First-principles data

compound  space group  system  method  result
Au3NiO6  C2/c, no. 15  temperature: 300, grain: 50  r2SCAN+U  four-phonon contribution to the total scattering rate of heat-carrying phonons at room temperature (BTE, r2SCAN+U) 3.8 %; MFP above which phonons contribute half of κL at room temperature from the Boltzmann transport equation with r²SCAN+U 127.6 nm; ratio of polycrystalline (50 nm grains) to single-crystal lattice thermal conductivity at room temperature in r2SCAN+U 35 %
NiAl2O4  Imma  temperature: 300  r2SCAN+U+rVV10  four-phonon contribution to the total scattering rate of heat-carrying phonons at room temperature (BTE, r2SCAN+U) 2.4 %; MFP above which phonons contribute half of κL at room temperature from the Boltzmann transport equation with r²SCAN+U 139.8 nm